First-principles data

| Crystal | Space group | System | Method | Remark | Result |
|---|---|---|---|---|---|
| tetragonal Sr$_{6}$Ge$_{2}$V$_{3}$O$_{16}$ | I4/mmm, no. 139 | - | r²SCAN | - | shear modulus of elasticity 107 GPa; elastic modulus (E) 266 GPa |
| tetragonal LiScO$_{2}$ | I4$_{1}$/amd, no. 141 | scandium self-interstitial (Sc$_{i}$) | r2SCAN with HSE06 band edges | further charges may be stable | charge-state transition level (3+/2+) referenced to the VBM 4.65 eV; charge-state transition level (3+/2+) under the CBM 1.10 eV; charge-state transition level (2+/+) referenced to the VBM 5.04 eV; charge-state transition level (2+/+) under the CBM 0.71 eV |
| BeGeAs2 | I-42d | - | r²SCAN | - | formation energy per atom -0.24 eV per atom |
| monoclinic Rh$_{2}$Pt$_{2}$Cu | C2/m, no. 12 | - | r²SCAN | - | elastic constant C$_{11}$ 383 GPa; elastic constant C$_{12}$ 204 GPa; elastic constant C$_{13}$ 174 GPa; elastic constant C$_{22}$ 348 GPa; elastic constant C$_{23}$ 214 GPa; elastic constant C$_{33}$ 364 GPa |
| rhombohedral Mg$_{2}$AlNbO$_{6}$ | R3, no. 146 | - | MVS | - | computed energy gap 4.28 eV |
| SrAl2Sb2 | R-3m | - | r2SCAN with spin–orbit coupling | The undoped crystal's own electrons and holes change the coefficient by 10 μV/K or more up to 10¹⁸ per cm³ at 300 K, up to 10¹⁹ at 600 K and up to 10¹⁹ at 900 K, and the second set's often at heavier doping and lower temperature too. Those values, of which some even have their sign reversed, hang on the gap, and on giving electrons and holes the same relaxation time. r2SCAN usually makes a gap too narrow. HSE06 gives these bands a gap of 0.29 eV | Seebeck coefficient S of the undoped material at 600 K -43 μV K⁻¹; Seebeck coefficient S of the undoped material at 900 K -54 μV K⁻¹ |
| NbN(100) (Fm$\bar{3}$m)/V$_{3}$Si(100) (Pm$\bar{3}$n) junction | - | - | r2SCAN+rVV10 | - | work of separation W$_{sep}$ 3.21 J/m²; closest atomic contact across the interface 1.93 Å; junction contact potential -0.528 eV |
| trigonal HfSnS$_{4}$ | P$\bar{3}$m1, no. 164 | - | r2SCAN+D3(BJ) | - | formation energy per atom -1.24 eV per atom |
| hexagonal FeNi$_{5}$ | P$\bar{6}$2m, no. 189 | - | SevenNet-0 (machine-learned potential) | - | formation energy per atom -0.03 eV per atom |
| tetragonal Eu$_{4}$As$_{2}$O | I4/mmm, no. 139 | - | r2SCAN+rVV10 | - | formation energy per atom -1.90 eV per atom |
| amorphous Mo$_{72}$Ti$_{16}$Nb$_{12}$ (at.%) | - | - | r²SCAN | a learned potential made the glass; some cells are partly ordered; not converged | thermopower S at room temperature 2.4 μV K⁻¹ |
| monoclinic Sn$_{5}$O$_{6}$ | P2$_{1}$/c, no. 14 | - | HSE | - | computed E$_{g}$^dir 2.25 eV; computed fundamental gap including spin–orbit effects 2.12 eV; computed minimum vertical band gap in the presence of SOC 2.24 eV |